According to r²SCAN+rVV10, Cs$_{2}$HgSe$_{2}$ (space group Pbam, no. 55) (at a temperature of 300 K) has a phonon thermal conductivity in the a direction inside one 100 nm grain of 0.43 W/mK, a b-axis lattice thermal conductivity of a single 100 nm grain of 0.40 W/mK and a κ$_{L}$ along c in a single 100 nm grain of 0.44 W/mK.

At the r²SCAN level, Na2Tm2B2TeO10 (space group P21/c) (at 600 K) shows a phonon thermal conductivity in the a direction inside one 100 nm grain of 1.4 W/mK, a b-axis lattice thermal conductivity of a single 100 nm grain of 1.5 W/mK and a κ$_{L}$ along c in a single 100 nm grain of 2.1 W/mK.

At the r²SCAN level, LaZn$_{3}$As$_{3}$ (space group Pnma, no. 62) (at a temperature of 300 K) shows a phonon thermal conductivity in the a direction inside one 100 nm grain of 0.91 W/mK, a b-axis lattice thermal conductivity of a single 100 nm grain of 2.1 W/mK and a κ$_{L}$ along c in a single 100 nm grain of 1.0 W/mK.

At the r²SCAN level, Lu2O3 (space group R-3c) (at 300 K) shows a phonon thermal conductivity in the a direction inside one 100 nm grain of 7.3 W/mK, a b-axis lattice thermal conductivity of a single 100 nm grain of 7.3 W/mK and a κ$_{L}$ along c in a single 100 nm grain of 6.5 W/mK.

According to r²SCAN, Ca4TiN4 (space group P-1) (at 300 K) has a phonon thermal conductivity in the a direction inside one 100 nm grain of 3.6 W/mK, a b-axis lattice thermal conductivity of a single 100 nm grain of 3.4 W/mK and a κ$_{L}$ along c in a single 100 nm grain of 3.4 W/mK.

According to r²SCAN+rVV10, YAlSe3 (space group Cmc21) (at 300 K) has a phonon thermal conductivity in the a direction inside one 100 nm grain of 4.5 W/mK, a b-axis lattice thermal conductivity of a single 100 nm grain of 0.38 W/mK and a κ$_{L}$ along c in a single 100 nm grain of 2.3 W/mK.

At the r²SCAN level, MgAl$_{2}$TeO$_{6}$ (space group C2/c, no. 15) (at a temperature of 300 K) shows a phonon thermal conductivity in the a direction inside one 100 nm grain of 5.2 W/mK, a b-axis lattice thermal conductivity of a single 100 nm grain of 4.3 W/mK and a κ$_{L}$ along c in a single 100 nm grain of 7.5 W/mK.

At the r²SCAN level, YBO$_{3}$ (space group Cmcm, no. 63) (at a temperature of 600 K) shows a phonon thermal conductivity in the a direction inside one 100 nm grain of 2.6 W/mK, a b-axis lattice thermal conductivity of a single 100 nm grain of 2.8 W/mK and a κ$_{L}$ along c in a single 100 nm grain of 4.0 W/mK.

According to r²SCAN, α-NaAlO2 (space group R-3m) (at 300 K) has a phonon thermal conductivity in the a direction inside one 100 nm grain of 22 W/mK, a b-axis lattice thermal conductivity of a single 100 nm grain of 22 W/mK and a κ$_{L}$ along c in a single 100 nm grain of 8.2 W/mK.

At the r²SCAN+U level, BiMnWO$_{6}$ (space group Cc, no. 9) (at a temperature of 600 K) shows a phonon thermal conductivity in the a direction inside one 100 nm grain of 1.5 W/mK, a b-axis lattice thermal conductivity of a single 100 nm grain of 1.4 W/mK and a κ$_{L}$ along c in a single 100 nm grain of 1.1 W/mK.

According to r²SCAN, SrCaZn$_{2}$F$_{8}$ (space group I-4, no. 82) (at a temperature of 300 K) has a phonon thermal conductivity in the a direction inside one 100 nm grain of 1.6 W/mK, a b-axis lattice thermal conductivity of a single 100 nm grain of 1.6 W/mK and a κ$_{L}$ along c in a single 100 nm grain of 1.2 W/mK.

According to r²SCAN+rVV10, Sn4SeS3 (space group Pm) (at 300 K) has a phonon thermal conductivity in the a direction inside one 100 nm grain of 1.1 W/mK, a b-axis lattice thermal conductivity of a single 100 nm grain of 2.6 W/mK and a κ$_{L}$ along c in a single 100 nm grain of 0.69 W/mK.

According to r²SCAN, wolframite-type GaNbO$_{4}$ (at a temperature of 600 K) has a phonon thermal conductivity in the a direction inside one 100 nm grain of 3.6 W/mK, a b-axis lattice thermal conductivity of a single 100 nm grain of 2.5 W/mK and a κ$_{L}$ along c in a single 100 nm grain of 4.2 W/mK.

At the r²SCAN level, double perovskite Ca$_{2}$InTaO$_{6}$ (at a temperature of 600 K) shows a phonon thermal conductivity in the a direction inside one 100 nm grain of 2.4 W/mK, a b-axis lattice thermal conductivity of a single 100 nm grain of 2.3 W/mK and a κ$_{L}$ along c in a single 100 nm grain of 2.5 W/mK.

At the r²SCAN level, marcasite-type OsTe$_{2}$ (at a temperature of 600 K) shows a phonon thermal conductivity in the a direction inside one 100 nm grain of 8.5 W/mK, a b-axis lattice thermal conductivity of a single 100 nm grain of 7.4 W/mK and a κ$_{L}$ along c in a single 100 nm grain of 12 W/mK.

According to r²SCAN+U, CuCrSbO6 (space group P42nm) (at 300 K) has a phonon thermal conductivity in the a direction inside one 100 nm grain of 9.0 W/mK, a b-axis lattice thermal conductivity of a single 100 nm grain of 9.0 W/mK and a κ$_{L}$ along c in a single 100 nm grain of 8.6 W/mK.

According to r²SCAN+U+rVV10, Mg$_{3}$CoCl$_{8}$ (space group R-3m, no. 166) (at a temperature of 600 K) has a phonon thermal conductivity in the a direction inside one 100 nm grain of 2.9 W/mK, a b-axis lattice thermal conductivity of a single 100 nm grain of 2.9 W/mK and a κ$_{L}$ along c in a single 100 nm grain of 0.52 W/mK.

According to r²SCAN, NaGaCr$_{2}$O$_{8}$ (space group C2/m, no. 12) (at a temperature of 300 K) has a phonon thermal conductivity in the a direction inside one 100 nm grain of 1.6 W/mK, a b-axis lattice thermal conductivity of a single 100 nm grain of 3.5 W/mK and a κ$_{L}$ along c in a single 100 nm grain of 1.3 W/mK.

At the r²SCAN level, Sr$_{5}$Au$_{2}$O$_{8}$ (space group I4/mmm, no. 139) (at a temperature of 600 K) shows a phonon thermal conductivity in the a direction inside one 100 nm grain of 2.0 W/mK, a b-axis lattice thermal conductivity of a single 100 nm grain of 2.0 W/mK and a κ$_{L}$ along c in a single 100 nm grain of 2.2 W/mK.

At the r²SCAN level, SrCa$_{2}$V$_{2}$O$_{8}$ (space group R-3, no. 148) (at a temperature of 300 K) shows a phonon thermal conductivity in the a direction inside one 100 nm grain of 1.4 W/mK, a b-axis lattice thermal conductivity of a single 100 nm grain of 1.4 W/mK and a κ$_{L}$ along c in a single 100 nm grain of 1.9 W/mK.

According to r²SCAN, AuIrS$_{2}$ (space group P6$_{3}$/mmc, no. 194) (at a temperature of 300 K) has a phonon thermal conductivity in the a direction inside one 100 nm grain of 15 W/mK, a b-axis lattice thermal conductivity of a single 100 nm grain of 15 W/mK and a κ$_{L}$ along c in a single 100 nm grain of 17 W/mK.

At the r²SCAN+U level, Cs$_{4}$Mn$_{2}$PdF$_{12}$ (space group I4$_{1}$/amd, no. 141) (at a temperature of 300 K) shows a phonon thermal conductivity in the a direction inside one 100 nm grain of 0.73 W/mK, a b-axis lattice thermal conductivity of a single 100 nm grain of 0.73 W/mK and a κ$_{L}$ along c in a single 100 nm grain of 0.49 W/mK.

At the r²SCAN level, BaCaSc$_{2}$F$_{10}$ (space group I4/mmm, no. 139) (at a temperature of 300 K) shows a phonon thermal conductivity in the a direction inside one 100 nm grain of 1.9 W/mK, a b-axis lattice thermal conductivity of a single 100 nm grain of 1.9 W/mK and a κ$_{L}$ along c in a single 100 nm grain of 1.6 W/mK.

At the r²SCAN level, ZnWN$_{2}$ (space group P6$_{3}$mc, no. 186) (at a temperature of 600 K) shows a phonon thermal conductivity in the a direction inside one 100 nm grain of 11 W/mK, a b-axis lattice thermal conductivity of a single 100 nm grain of 11 W/mK and a κ$_{L}$ along c in a single 100 nm grain of 3.6 W/mK.

According to r²SCAN, CuTiF$_{6}$ (space group P-1, no. 2) (at a temperature of 300 K) has a phonon thermal conductivity in the a direction inside one 100 nm grain of 2.7 W/mK, a b-axis lattice thermal conductivity of a single 100 nm grain of 2.1 W/mK and a κ$_{L}$ along c in a single 100 nm grain of 3.4 W/mK.

At the r²SCAN level, Ca$_{2}$GaSbO$_{6}$ (space group P2$_{1}$/c, no. 14) (at a temperature of 600 K) shows a phonon thermal conductivity in the a direction inside one 100 nm grain of 3.0 W/mK, a b-axis lattice thermal conductivity of a single 100 nm grain of 2.9 W/mK and a κ$_{L}$ along c in a single 100 nm grain of 3.2 W/mK.

At the r²SCAN+U level, CrMoF$_{6}$ (space group R-3, no. 148) (at a temperature of 300 K) shows a phonon thermal conductivity in the a direction inside one 100 nm grain of 6.8 W/mK, a b-axis lattice thermal conductivity of a single 100 nm grain of 6.8 W/mK and a κ$_{L}$ along c in a single 100 nm grain of 9.7 W/mK.

According to r²SCAN, KCr$_{3}$S$_{5}$ (space group C2/m, no. 12) (at a temperature of 600 K) has a phonon thermal conductivity in the a direction inside one 100 nm grain of 1.0 W/mK, a b-axis lattice thermal conductivity of a single 100 nm grain of 4.3 W/mK and a κ$_{L}$ along c in a single 100 nm grain of 1.7 W/mK.

According to r²SCAN, collinsite (Ca$_{2}$Mg(PO$_{4}$)$_{2}$·2H$_{2}$O) (at a temperature of 600 K) has a phonon thermal conductivity in the a direction inside one 100 nm grain of 2.2 W/mK, a b-axis lattice thermal conductivity of a single 100 nm grain of 2.4 W/mK and a κ$_{L}$ along c in a single 100 nm grain of 1.8 W/mK.

At the r²SCAN+U level, CaY$_{3}$Mn$_{4}$O$_{12}$ (space group Pm, no. 6) (at a temperature of 600 K) (remark: metallic, and in good metals electrons carry most of the heat; the lattice part leaves out scattering by electrons, so may be too high) shows a phonon thermal conductivity in the a direction inside one 100 nm grain of 2.5 W/mK, a b-axis lattice thermal conductivity of a single 100 nm grain of 2.8 W/mK and a κ$_{L}$ along c in a single 100 nm grain of 2.5 W/mK.

According to r²SCAN, strontianite (SrCO$_{3}$) (space group Pnma, no. 62) (at a temperature of 600 K) has a b-axis lattice thermal conductivity of a single 100 nm grain of 1.7 W/mK and a κ$_{L}$ along c in a single 100 nm grain of 1.7 W/mK.

At the r²SCAN+rVV10 level, GaAl$_{2}$Te$_{3}$ (space group C2/m, no. 12) (at a temperature of 600 K) shows a phonon thermal conductivity in the a direction inside one 100 nm grain of 0.62 W/mK, a b-axis lattice thermal conductivity of a single 100 nm grain of 3.8 W/mK and a κ$_{L}$ along c in a single 100 nm grain of 0.86 W/mK.